SnPb$_2$MgS$_4$ (P2/m) by DFT (r2SCAN) => mean nearest-neighbour (NN) distance of sulfur for a coordination number of 6 2.884 angstrom